[r2SCAN, of the electrons alone, at long wavelengths] SrAgP [P63/mmc]: birefringence Δn = 0.677, refractive index = 3.302